Calculations on Co$_{7}$Ni$_{2}$ [P$\bar{3}$1m, #162] with PBEsol+SOC yield a magnetic moment of 12.6 μB per formula unit.